Task: estimate the mBEEF result for trigonal Sr3Pb3N2Bi2 in No. 164.
Answer: unit-cell volume (Z = 2) 565.2 Å³ and volume per atom 28.26 Å³

Q: What does SevenNet-0 (machine-learned potential) give for hexagonal AgNi2In intermetallic in No. 194?
A: The unit-cell volume is 123.1 Å³ and the number of atoms in the cell is 8.

Task: estimate the r2SCAN+D3(BJ) result for triclinic C16H10ZnN4O2 in No. 2.
Answer: unit-cell volume (33 atoms) 320.5 Å³

Task: estimate the r2SCAN+rVV10 result for hexagonal DyInO3 (dysprosium indate) in No. 185.
Answer: unit-cell volume (30 atoms) 416.1 Å³ and volume per atom 13.87 Å³

Task: estimate the r²SCAN result for Ba2VMoO6 in Fm-3m.
Answer: unit-cell volume 518.0 Å³, number of atoms in the cell 40 and volume per atom 12.95 Å³

Task: estimate the PBEsol result for HfZrCTe in P-3m1.
Answer: unit-cell volume (8 atoms) 138.8 Å³

Task: estimate the r²SCAN result for cubic beryllium aluminum boride BeAlB in No. 216.
Answer: unit-cell volume (12 atoms) 121.2 Å³ and volume per atom 10.10 Å³

Q: What does PBEsol give for monoclinic W3Ge2Si4 in No. 12?
A: The unit-cell volume (18 atoms) is 250.1 Å³.

Q: What does optB86b-vdW give for monoclinic rubidium calcium thorium selenide Rb2CaThSe4 in No. 10?
A: The unit-cell volume (Z = 1) is 255.8 Å³ and the volume per atom is 31.97 Å³.

Q: What does PBE+rVV10L give for B2 ScCd?
A: The unit-cell volume is 43.72 Å³ and the number of atoms in the cell is 2.

Task: estimate the BEEF-vdW result for orthorhombic Zr2Ru3PdSi2Ge in No. 38.
Answer: unit-cell volume 284.4 Å³ and number of formula units Z 2

Task: estimate the r²SCAN result for tetragonal B2PN in No. 115.
Answer: unit-cell volume (4 atoms) 34.86 Å³